Q: What does PET-OMAD-S (machine-learned potential) give for perovskite potassium zinc fluoride (Pm-3m)?
A: The volume of the unit cell is 66.62 Å³, the number of formula units Z is 1 and the volume per atom is 13.32 Å³.

Task: estimate the PET-OMat-S (machine-learned potential) result for LiAg3Be4P4 (I4mm).
Answer: unit cell volume (24 atoms) 340.9 Å³

Task: estimate the PBE result for Al₂PAs (Cm).
Answer: unit cell volume 177.3 Å³, number of formula units Z 2 and volume per atom 22.16 Å³

Q: What does LDA give for SiSn (P63mc)?
A: The cell volume is 105.5 Å³ and the number of formula units Z is 2.

Q: What does r²SCAN give for TlTaF₆ (R-3m)?
A: The unit cell volume (hexagonal axes) is 406.3 Å³ and the number of formula units Z is 3.

Task: estimate the r²SCAN result for CsTl₃F₄ (Cm).
Answer: volume of the unit cell (16 atoms) 383.4 Å³

Q: What does HSE06+D3 give for Ba4ZnScRuMoO12 (Pmmn)?
A: The volume of the unit cell (Z = 2) is 518.4 Å³.

Q: What does r²SCAN give for MgTi₂CSn (P4/mmm)?
A: The volume of the conventional unit cell (Z = 1) is 78.20 Å³ and the volume per atom is 15.64 Å³.

Q: What does PET-OMAD-S+D3(BJ) (machine-learned potential) give for β-platinum dioxide?
A: The unit cell volume is 62.68 Å³ and the number of atoms in the cell is 6.

Task: estimate the r²SCAN result for LaOsGeSi (P21/m).
Answer: unit cell volume 159.0 Å³, number of atoms in the cell 8 and volume per atom 19.87 Å³

Q: What does LDA give for anti-K2NiF4-type Ca₄P₂O?
A: The volume of the unit cell is 286.4 Å³ and the number of formula units Z is 2.

Q: What does revTPSS give for ZnSeO3 (Pbca)?
A: The volume of the unit cell is 552.0 Å³ and the number of atoms in the cell is 40.

Q: What does MACE-MPA-0+D3(BJ) (machine-learned potential) give for BaIrAlO₆ (P312)?
A: The unit cell volume (Z = 1) is 131.6 Å³ and the volume per atom is 14.62 Å³.

Q: What does r2SCAN+rVV10 give for Pr₂H₂Br₃Cl (P3m1)?
A: The unit-cell volume (Z = 1) is 190.8 Å³.

Task: estimate the PBEsol result for Sr2TiMoO6 (P4/mmm).
Answer: unit cell volume 120.2 Å³ and number of atoms in the cell 10

Task: estimate the HSE06 result for K₂Cd (P6/mmm).
Answer: volume of the conventional unit cell 136.6 Å³ and number of atoms in the cell 3

Task: estimate the MACE-MPA-0 (machine-learned potential) result for Y₃ScIn₂N₆ (Pmmm).
Answer: unit cell volume 164.9 Å³ and number of formula units Z 1

Task: estimate the HSE06 result for Ta₃Mo₂ (R-3m).
Answer: unit cell volume (hexagonal axes) 252.5 Å³ and number of atoms in the cell 15

Q: What does r2SCAN+rVV10+SOC give for FeC₄O₄ (Ibam)?
A: The unit-cell volume is 494.9 Å³ and the number of atoms in the cell is 36.

Q: What does r²SCAN give for Li₅Zn₄Pb (I4₁/a)?
A: The cell volume V (40 atoms) is 623.6 Å³ and the volume per atom is 15.59 Å³.

Task: estimate the r²SCAN result for Ti₃VO₆ (Pc).
Answer: cell volume V 205.4 Å³ and number of atoms in the cell 20

Q: What does revPBE0 give for fluorite-type BaBr2 (Fm-3m)?
A: The cell volume (Z = 4) is 476.3 Å³.

Q: What does r²SCAN give for CaHI (P4/nmm)?
A: The volume of the unit cell is 147.1 Å³ and the number of atoms in the cell is 6.

Task: estimate the PBE+D3(BJ) result for InB₇N₈ (Cm).
Answer: unit cell volume (32 atoms) 352.6 Å³ and volume per atom 11.02 Å³